GFN1-xTB (tight binding) run on In4As3Bi (space group P-43m) finished: softest optical mode frequency at q = 0 (negative if unstable) = 11.65 cm⁻¹
HSE12 run on V4MoSc (space group F-43m) finished: softest optical mode frequency at q = 0 (negative if unstable) = -257.4 cm⁻¹